Computed values

Nb14PtSn (Cmmm, No. 65) | r2SCAN | real dielectric function ε_1(633 nm) -8.1 | ε″(633 nm) 26
TaNb4Zn (P4/mmm) | r2SCAN | real dielectric function ε_1(633 nm) -5.9 | ε″(633 nm) 23
Ca8Pd2In (C2/m, No. 12) | r2SCAN | real dielectric function ε_1(633 nm) -8.4 | ε″(633 nm) 9.0
MnRhGa2 (P4/mmm, No. 123) | r2SCAN | real dielectric function ε_1(633 nm) -0.59 | ε″(633 nm) 20
LaNbB4 (P6/mmm, No. 191) | r2SCAN | real dielectric function ε_1(633 nm) 2.7 | ε″(633 nm) 24
YMg9Cu2 (I4_1/amd, No. 141) | r2SCAN | real dielectric function ε_1(633 nm) -15 | ε″(633 nm) 18
NiRhZn4 (C2/m, No. 12) | r2SCAN | real dielectric function ε_1(633 nm) -5.6 | ε″(633 nm) 15
Ti2Ni3Ir3 (Pmmm, No. 47) | r2SCAN | real dielectric function ε_1(633 nm) 12 | ε″(633 nm) 46
NbZnGa2 (I-4m2) | r2SCAN | real dielectric function ε_1(633 nm) 9.6 | ε″(633 nm) 16
Ca2Pt2Zn15 (R-3m, No. 166) | r2SCAN | real dielectric function ε_1(633 nm) -16 | ε″(633 nm) 16
Ti4GeAsN2 (P-6m2, No. 187) | r2SCAN | real dielectric function ε_1(633 nm) 0.97 | ε″(633 nm) 24
ThPSe (P4/nmm, No. 129) | r2SCAN | real dielectric function ε_1(633 nm) 5.9 | ε″(633 nm) 3.3
YZrAs (P4/nmm) | r2SCAN | real dielectric function ε_1(633 nm) 3.0 | ε″(633 nm) 12
KLiLaTe4 (P4/nmm, No. 129) | r²SCAN+rVV10 | real dielectric function ε_1(633 nm) 0.24 | ε″(633 nm) 1.6
Y4PtTeS2 (P2/m, No. 10) | r2SCAN | real dielectric function ε_1(633 nm) 1.5 | ε″(633 nm) 5.9
Y3RhPt2In3 (P-62m) | r2SCAN | real dielectric function ε_1(633 nm) 2.6 | ε″(633 nm) 16
HfRuPdGa (I-4m2, No. 119) | r2SCAN | real dielectric function ε_1(633 nm) 5.5 | ε″(633 nm) 19
Zr6CBi (R-3, No. 148) | r2SCAN | real dielectric function ε_1(633 nm) 4.5 | ε″(633 nm) 21
Hf2PtZn (Amm2) | r2SCAN | real dielectric function ε_1(633 nm) 0.21 | ε″(633 nm) 22
ScZrGe (I4/mmm, No. 139) | r2SCAN | real dielectric function ε_1(633 nm) 8.1 | ε″(633 nm) 20
Ba2Pt4CuAs3 (P-4m2, No. 115) | r2SCAN | real dielectric function ε_1(633 nm) 3.0 | ε″(633 nm) 14
Sr2Zn3Ga4Sn (P-4m2, No. 115) | r2SCAN | real dielectric function ε_1(633 nm) 4.3 | ε″(633 nm) 24
TmAlSi (Cmcm, No. 63) | r2SCAN | real dielectric function ε_1(633 nm) 5.0 | ε″(633 nm) 24
MgAu5In2 (I4/mmm, No. 139) | r2SCAN | real dielectric function ε_1(633 nm) -22 | ε″(633 nm) 18
MgPd14Sn (P4/mmm, No. 123) | r2SCAN | real dielectric function ε_1(633 nm) -13 | ε″(633 nm) 19
Li2PaPt2 (R-3m, No. 166) | r2SCAN | real dielectric function ε_1(633 nm) 3.2 | ε″(633 nm) 17
YAuSi2 (P21/m) | r2SCAN | real dielectric function ε_1(633 nm) 1.5 | ε″(633 nm) 23
Ba2AgSn (P2_1/m, No. 11) | r2SCAN | real dielectric function ε_1(633 nm) 2.2 | ε″(633 nm) 11
MgHf3Zr4N8 (R-3m, No. 166) | r2SCAN | real dielectric function ε_1(633 nm) -11 | ε″(633 nm) 2.8
ThZn2 (P6/mmm, No. 191) | r2SCAN | real dielectric function ε_1(633 nm) -13 | ε″(633 nm) 33
Sr2Pd5P2 (P4/mmm, No. 123) | r2SCAN | real dielectric function ε_1(633 nm) -0.08 | ε″(633 nm) 17
Ca2Zn4AlSi3 (P-4m2) | r2SCAN | real dielectric function ε_1(633 nm) 13 | ε″(633 nm) 18